Simulation summary

[r2SCAN+U] PtNi₂F₈ (C2/m): elastic constant C46 = -5.0 GPa
[r²SCAN] Mn₂TiZr (P4/mmm): enthalpy of formation = -0.06 eV atom⁻¹
[rVV10] Pb₄S₃Se (Cmmm), neutral S-on-Pb antisite defect (next to 4 S and 2 Se), supercell size: 32 atoms: calculated maximum gap around the Fermi energy = 0.317 eV, calculated E_gap (HOMO-LUMO) = 0.317 eV
[r²SCAN] Rb₂Nd(NO₃)₅·4H₂O (Cc): conduction-band density-of-states effective mass = 19 m_0, effective density of states in the conduction band at 300 K = 2.1e+21 per cm³, energy distance from the lowest conduction band to the next = 0.00 eV, hole eff. mass = 47 m_0, hole density-of-states effective mass = 15 m_0, effective DOS Nv (T = 300 K) = 1.4e+21 per cm³
[BEEF-vdW] Cu2PtSi (Pmmn), compare: mixture: formation energy calculated with the BEEF-vdW functional = -0.244 eV atom⁻¹, standard deviation σ_BEEF of the formation energy E_f = 0.110 eV atom⁻¹, spread in the energy relative to the mixture of competing phases = 59 meV atom⁻¹, fraction of ensemble samples in which its formation from the competing phases is energetically favourable = 20 %
[r²SCAN] AlPd₂Mg (P4/mmm): position of the reflectivity dip = 430 nm, reflectance at the local minimum of the reflection spectrum = 29 %
[HSE06] InPd₆As (P4/mmm): calculated energy gap = 0.00 eV
[r2SCAN+U] SnPuInCl₆ (P4₂nm): saturation magnetization = 0.19 T
[r2SCAN+U] Na4NiRuO6 (C2): enthalpy of formation = -1.54 eV atom⁻¹
[r2SCAN with HSE06 band edges] ZrP₂S₆ (P4₂/m), F incorporated on the S sublattice, Wyckoff position 4j (0.18, 0.84, 0), chemical potential limit giving the lowest defect formation energy: ΔHf (EF = E_VBM + Eg/2) = 1.31 eV
[r2SCAN + spin-orbit coupling] Au₅Pd₅Ni₂ (C2/m): spin-only saturation magnetization μ₀M_s = 0.15 T
[r2SCAN+U shifted to the HSE06 gap] NiSm₂BaO₅ (Immm): refractive index in the long-wavelength limit = 2.04, high-frequency relative permittivity = 4.16, real part of the complex refractive index at 589 nm = 2.08, Δn(λ → ∞) = 0.040, Δn at 589 nm = 0.043, V-number = 34
[r2SCAN+rVV10] Bi₂NiBa (Cmcm): elastic constant C11 = 75.8 GPa, elastic constant C12 = 34.9 GPa, elastic constant C13 = 44.1 GPa, elastic constant C22 = 92.4 GPa, elastic constant C23 = 41.3 GPa, elastic constant C33 = 90.7 GPa
[r²SCAN] RhCo₃ (P6₃/mmc): optical dielectric constant (real part, 633 nm) = -8.3, imaginary part of the dielectric function at 633 nm = 41
[r²SCAN] Ti3Fe2Al3 (P-62m): titanium site moment = -0.52 μ_B, iron site moment = 1.88 μ_B, aluminum site moment = 0.03 μ_B
[r²SCAN] Ni₃EuN₃ (P4/nmm): enthalpy of formation = -0.15 eV atom⁻¹
[r2SCAN+rVV10] CeRbS₂ (R-3m): occupied S 3p band center relative to the valence band maximum = -3.02 eV
[r2SCAN + spin-orbit coupling] Co₃HfSc₂ (P-3m1): orbital moment μL of Hf for spins parallel to the a axis = -0.012 μ_B
[r2SCAN+rVV10] CdSn₀.₇₅Si₀.₂₅As₂ (I-42d), disordered solid solution: V/N = 26.8 Å^3/atom
[r2SCAN with HSE06 band edges] zinc-blende GaAs (F-43m), C incorporated on the Ga sublattice: emission FWHM at 300 K for hole capture in charge state 0 = 0.20 eV
[r²SCAN] PtPdNi₃ (C2/m): plasma energy = 5.00 eV, √⟨v_F²⟩ = 3.66 ×10⁵ m/s, ρλ = 9.69 ×10⁻¹⁶ Ω m², lowest free-carrier plasma energy = 4.23 eV, Drude plasma energy (maximum over directions) = 5.99 eV, ρλ product along the best axis = 6.65 ×10⁻¹⁶ Ω m²
[r²SCAN] IrBaP (P2₁3), (100) surface plane, terminated by P over Ba: displacement of surface phosphorus atoms away from the middle of the slab = -0.13 Å
[r²SCAN] AuPdTe₄ (P2/m): magnetic moment = 0.00 μB/atom
[HSE06] Cu₂NaKSe₂ (P-3m1): V/N = 22.4 Å^3/atom